Calculated properties

At the r2SCAN+SOC level, barium zirconium telluride (BaZrTe3) (Pnma, No. 62) shows a hole-band spin splitting of 0.00 meV, a coefficient α of the SOC-induced valence-band spin splitting of 0.00 eV Å, a conduction band spin-splitting energy of 0.00 meV and a spin-splitting coefficient α for conduction electrons of 0.00 eV Å.

According to r2SCAN+SOC, lithium platinum fluoride (LiPtF5) (C2/c, No. 15) has a hole-band spin splitting of 0.00 meV, a coefficient α of the SOC-induced valence-band spin splitting of 0.00 eV Å, a conduction band spin-splitting energy of 0.00 meV and a spin-splitting coefficient α for conduction electrons of 0.00 eV Å.

According to r2SCAN+SOC, calcium germanide (Ca3Ge4) (P6_3/m, No. 176) has a hole-band spin splitting of 0.00 meV, a coefficient α of the SOC-induced valence-band spin splitting of 0.00 eV Å, a conduction band spin-splitting energy of 0.00 meV and a spin-splitting coefficient α for conduction electrons of 0.00 eV Å.

At the r2SCAN+SOC level, RbOsO4F (C2/m, No. 12) shows a hole-band spin splitting of 0.00 meV, a coefficient α of the SOC-induced valence-band spin splitting of 0.00 eV Å, a conduction band spin-splitting energy of 0.00 meV and a spin-splitting coefficient α for conduction electrons of 0.00 eV Å.